According to r²SCAN, tetragonal Sm-Bi compound Sm₃Bi in I-4, no. 82 has a cell volume of 1052 Å³, a number of atoms in the cell of 32 and a volume per atom of 32.87 Å³.
At the r2SCAN+D4 level, monoclinic CdZn₂Se₃ (cadmium zinc selenide) in Cc, no. 9 shows a cell volume (24 atoms) of 583.9 Å³.
At the PBEsol level, tetragonal Ca-Zr-Mo-In compound CaZr₂MoIn₂ in P4/mmm, no. 123 shows a cell volume (Z = 1) of 132.1 Å³ and a volume per atom of 22.01 Å³.
At the PBE+D3(BJ) level, tetragonal TlSbO₂ in P4mm, no. 99 shows a unit cell volume (4 atoms) of 74.59 Å³ and a volume per atom of 18.65 Å³.